DFT results

- Ac$_{2}$InNiPd [Pmc2$_{1}$]: r²SCAN net magnetic moment 0.00 μB/formula unit
- InSiTe [R-3m]: r2SCAN+rVV10 net magnetic moment 0.00 μB/formula unit
- Zr$_{6}$MgO$_{12}$ [R$\bar{3}$]: r²SCAN net magnetic moment 1.93 μB/formula unit
- zirconyl carbonate [P2$_{1}$/m]: r2SCAN+rVV10 net magnetic moment 0.00 μB/formula unit
- VTaSr$_{2}$O$_{6}$ [I4/m]: r2SCAN+U net magnetic moment 0.00 μB/formula unit
- silicon diselenide [C2/c]: r2SCAN+D4 net magnetic moment 0.00 μB/formula unit
- CrAu2Pd [P4/mmm]: BEEF-vdW (remark: other calculations of this phase find no net moment) net magnetic moment 4.30 μB/formula unit
- AsTeSe$_{2}$ [P1]: HSE06 net magnetic moment 0.00 μB/formula unit